Simulation summary

r2SCAN meta-GGA predicts that LiTlI [P4/nmm] has a magnetic moment per formula unit of 0.00 μB.
r2SCAN meta-GGA predicts that Cs3Fe2ZnF9 [No. 194] has a magnetic moment per formula unit of 0.00 μB.
r2SCAN meta-GGA gives GaNb4N3 [P63/mmc] a magnetic moment per formula unit of 0.00 μB.
r2SCAN meta-GGA gives Ca2Rh3Be [R-3m] a magnetic moment per formula unit of 0.00 μB.
r2SCAN meta-GGA gives V2H [No. 224] a magnetic moment per formula unit of 0.00 μB.
r2SCAN meta-GGA predicts that La3GaC [No. 221] has a magnetic moment per formula unit of 0.00 μB.
r²SCAN+rVV10 gives RbPtUSe3 [No. 63] a magnetic moment per formula unit of 0.00 μB.
PBE+D3(BJ) predicts that NbMo2ReS8 [No. 156] has a magnetic moment per formula unit of 0.42 μB.
r2SCAN meta-GGA gives BaPd [No. 221] a magnetic moment per formula unit of 0.00 μB.
MS0 predicts that Co3Pt2Al [No. 123] (remark: another spin order may be lower) has a magnetic moment per formula unit of 5.23 μB.
DFT (PBEsol) predicts that Mn5Al6 [No. 71] has a magnetic moment per formula unit of 10.91 μB.
r²SCAN+rVV10 predicts that BaCu2Sb2 [P4/nmm] has a magnetic moment per formula unit of 0.00 μB.
r2SCAN meta-GGA predicts that LaY2Bi2SeF [P63/mmc] has a magnetic moment per formula unit of 0.00 μB.
r2SCAN meta-GGA predicts that ScCoSn [No. 62] has a magnetic moment per formula unit of 0.00 μB.
r²SCAN+U predicts that MnGa3O6 [No. 15] has a magnetic moment per formula unit of 0.00 μB.
r2SCAN meta-GGA predicts that K3CoH6 [No. 225] has a magnetic moment per formula unit of 0.00 μB.
DFT (PBEsol) predicts that Ca3CrN3 [No. 63] (remark: other calculations of this phase find no net moment) has a magnetic moment per formula unit of 0.80 μB.
r²SCANh gives CuNb3O8 [No. 14] a magnetic moment per formula unit of 0.00 μB.
r2SCAN meta-GGA gives HfFe2Si2 [I4/mmm] a magnetic moment per formula unit of 0.00 μB.
BEEF-vdW gives Fe3Pt5CoNi [No. 6] (remark: another spin order may be lower) a magnetic moment per formula unit of 13.68 μB.
r²SCAN+rVV10 gives Be3P2 [No. 122] a magnetic moment per formula unit of 0.00 μB.
r2SCAN meta-GGA predicts that Zr4C2Bi [No. 166] has a magnetic moment per formula unit of 0.47 μB.
optB86b-vdW predicts that MgCdCl4 [No. 166] has a magnetic moment per formula unit of 0.00 μB.
r2SCAN meta-GGA predicts that Hf2BC [No. 63] has a magnetic moment per formula unit of 0.00 μB.